Formula & Symmetry & Theory & Conventional cell volume [Å³] & Number of formula units Z \\
\hline
CdMgSe2 & P3m1, no. 156 & PET-OMAD-S (machine-learned potential) & 217.4 & 2 \\